pyrite-type palladium diselenide (300 K) was studied in DFT (r2SCAN), where its frequency below which heat is carried (50%) equals 58 cm-1 and its frequency below which heat is carried (90%) equals 114 cm-1. Within r2SCAN+D3(BJ)-ATM, calcium trisulfide (CaS₃) [Aea2, orthorhombic] (-1.5% isotropic strain within the (001) plane) is found to have a lowest optical phonon at the zone centre (negative if imaginary) of 28.33 cm⁻¹. Within DFT (r2SCAN), LaRhAg [Pmma, orthorhombic] is found to have a unscreened plasma energy of free electrons of 3.43 eV, a least unscreened plasma energy over polarisations of 3.11 eV, a lowest plasmon of 10.58 eV, a plasmonic quality −ε1/ε2 at 633 nm of 0.00, a sunlight absorbed by an opaque piece of 45 % and a daylight through a 10 nm film of 24 %. Within hybrid DFT (HSE06), a N dopant on an O site in BaZn(BO₃)F [P-6, hexagonal] is found to have a transition level above valence band (+1/0) of 0.69 eV, a transition level below conduction band (+1/0) of 4.78 eV, a transition level above valence band (0/-1) of 2.70 eV and a transition level below conduction band (0/-1) of 2.78 eV. La₂PdZn₅ [Cmcm, orthorhombic] was studied in DFT (r2SCAN), where its interband ε2 (0.5 eV) equals 101, its interband ε2 (0.75 eV) equals 74, its interband ε2 (1 eV) equals 53, its interband ε2 (1.25 eV) equals 40, its interband ε2 (1.5 eV) equals 28 and its interband ε2 (2 eV) equals 15. BaCaZn₂ [Amm2, orthorhombic] was studied in DFT (r2SCAN), where its site moments (Ba) equals 0.05 μB and its site moments (Ca) equals 0.03 μB. Zr₁₁VO₂₄ [P1, triclinic] was studied in HSE06, on the structure from r2SCAN+U, of the electrons alone, at long wavelengths, where its birefringence equals 0.063 and its refractive index equals 2.144. Within r2SCAN+rVV10, alpha-RbN3 [I4/mcm] is found to have a strain at the best match to Si(001) that keeps its symmetry of 13.1 %, a smallest cell that fits Si(001) within 2% of 192 Å², a strain at the best simple match to Si(001) that keeps its symmetry of 13.11 % and a strain at the best simple match to Si(001) of 13.1 %.